DFT results

| Crystal | Space group | Functional | Result |
|---|---|---|---|
| GeAsSe | Pnna, No. 52 | PET-MAD-S 1.6+D3(BJ) (machine-learned potential) | volume of the conventional unit cell (24 atoms) 616.0 Å³ |
| LaGaSn | P3m1, No. 156 | r²SCAN | volume of the conventional unit cell 81.36 Å³; number of formula units Z 1 |
| Zr3AlSe | Cmcm, No. 63 | r²SCAN | volume of the conventional unit cell (Z = 4) 430.3 Å³ |
| Pd6SnSb | P4/mmm, No. 123 | r²SCAN | volume of the conventional unit cell (8 atoms) 129.0 Å³; volume per atom 16.12 Å³ |
| Y4AlBi5 | I4/m, No. 87 | GGA-PBEsol | volume of the conventional unit cell (Z = 2) 594.6 Å³ |
| SrSn3 | R-3m, No. 166 | r²SCAN | volume of the conventional unit cell (hexagonal axes, Z = 12) 1426 Å³ |
| SrOs4Si4 | P42/nmc, No. 137 | r²SCAN | volume of the conventional unit cell 287.5 Å³; number of atoms in the cell 18 |
| AlH3 | R-3c | PBE+D3 | volume of the conventional unit cell (hexagonal axes) 191.5 Å³; number of formula units Z 6; volume per atom 7.980 Å³ |